Calculated properties

trigonal PdAgSn$_2$ (P$\bar{3}$m1, trigonal) was studied in r2SCAN meta-GGA, where its nearest neighbours (Pd–Sn) equals 2.73 Å and its nearest neighbours (Pd–Ag) equals 2.82 Å.